At the DFT-r2SCAN level, Hf2ZrNi4Bi4 in I-42m (at 300 K) shows a cubic anharmonicity of the forces at classical thermal amplitudes as a percentage of the harmonic term of 14, a four-phonon percentage of the total scattering rate of heat-carrying phonons of 3 and a wave-like tunneling share of κL in percent of 1.